DFT results

crystal, space group, theory, result
Zr2WMo3N6, P312, DFT-HSE06, cell volume V (12 atoms) 125.8 Å³
ScHfRu2, Immm, DFT-r2SCAN, cell volume V 132.0 Å³; number of atoms in the cell 8